{"formula": "tetragonal BaInAlTe4", "sg": "No. 125", "case": "T/K = 600", "xc": "r2SCAN+rVV10", "phononic part of the thermal conductivity for heat flow along the crystallographic a axis [W/mK]": 0.77, "κL along b [W/mK]": 0.77, "κph ∥ c [W/mK]": 1.1}
{"formula": "SrPt2ZnGa2", "sg": "P-3m1", "xc": "r2SCAN", "elastic constant C11 [GPa]": 178, "elastic constant C12 [GPa]": 106, "elastic constant C13 [GPa]": 48.4, "elastic constant C33 [GPa]": 109, "elastic constant C44 [GPa]": 19.7, "elastic constant C14 [GPa]": 10.4}
{"formula": "stannite Cu2ZnGeSe4", "sg": "I-42m", "case": "+3% uniaxial strain along [110]", "xc": "r2SCAN", "strain energy [meV/atom]": 4.792, "uniaxial stress σ (positive in tension) [GPa]": 2.328}
{"formula": "Sr4HfTiO8", "sg": "Cmmm", "xc": "r2SCAN", "D_calc [g/cm3]": 5.81, "energy above the convex hull of competing phases [meV/atom]": 16, "atomization energy per atom [eV per atom]": 6.31}
{"formula": "V3MnRu2", "sg": "P4/mmm", "xc": "r2SCAN", "volume-normalised absorption cross-section of a small spherical particle in water over 400–700 nm [μm²/μm³]": 8.3, "volume-normalised absorption cross-section of a small spherical particle in water over 700–1350 nm [μm²/μm³]": 4.4}
{"formula": "CaPt3B", "sg": "P-6m2", "xc": "r2SCAN", "unscreened Drude plasma energy [eV]": 3.98, "lowest bare plasma energy over all polarisations [eV]": 3.88, "plasmonic figure of merit −ε′/ε″ at 633 nm": 0.03, "opaque-surface solar absorptance α_sol [%]": 39, "visible light transmittance of a 10 nm film [%]": 16, "hyperbolic spectral bandwidth Δ(ħω) [eV]": 0.00}
{"formula": "tetragonal ZnGa2SiP4", "sg": "No. 121", "case": "(110) slab", "xc": "r2SCAN", "surface energy γ [J/m^2]": 0.95}
{"formula": "tetragonal LaIr2Si", "sg": "No. 141", "xc": "r2SCAN", "La 5d PDOS at EF (states/eV/La atom)": 0.29, "La 4f PDOS at EF (states/eV/La atom)": 0.057, "Ir 5d PDOS at EF (states/eV/Ir atom)": 0.28, "Si 3p PDOS at EF (states/eV/Si atom)": 0.17}